{"formula": "Lu2Si2O7", "sg": "C2/m", "case": "O vacancy defect, 2c site (0, 0, 0.5), most favorable growth conditions for this defect", "xc": "r²SCAN with HSE06 band edges", "remark": "further charges may be stable", "formation energy with Fermi level in mid gap [eV]": 0.04}
{"formula": "BiPtPd6", "sg": "P4/mmm", "xc": "r2SCAN", "absorption of a small sphere in water (400 to 700 nm) [μm²/μm³]": 15, "absorption of a small sphere in water (700 to 1350 nm) [μm²/μm³]": 4.0}
{"formula": "SiAsS", "sg": "P-1", "case": "electrons", "xc": "r²SCAN+SOC", "Seebeck coefficient at 900 K (doping 1e+18 per cm³) [μV/K]": -679, "Seebeck coefficient at 900 K (doping 1e+19 per cm³) [μV/K]": -481, "Seebeck coefficient at 900 K (doping 1e+20 per cm³) [μV/K]": -287, "Seebeck coefficient at 900 K (doping 1e+21 per cm³) [μV/K]": -124}
{"formula": "AlNi2Sc", "sg": "Fm-3m", "xc": "r2SCAN", "mean phonon frequency (Sc) [cm-1]": 245, "mean phonon frequency (Ni) [cm-1]": 147, "mean phonon frequency (Al) [cm-1]": 272}